compound & space group & system & theory & result \\
\hline
trigonal NaLiTa2S4 & P-3m1 & -1.5% (0001) biaxial strain & DFT-PBEsol & average volume per atom 16.0 Å^3/atom \\
LiHoGe & P-62m & - & DFT-r2SCAN & avg. Bader charge (Li) 0.84 e; avg. Bader charge (Ho) 1.49 e; avg. Bader charge (Ge) -2.33 e \\
triclinic C13H16AgBrN2 & P-1 & - & r2SCAN+rVV10 & energy above the ground-state hull 172 meV atom⁻¹; E_coh 4.67 eV/atom; calculated density 1.93 g/cm³ \\
D019 Fe3Ge & - & (10-10) slab, FeGe termination above 2 Fe & DFT-r2SCAN & local magnetic moment of the topmost Fe atoms 2.86 Bohr magnetons \\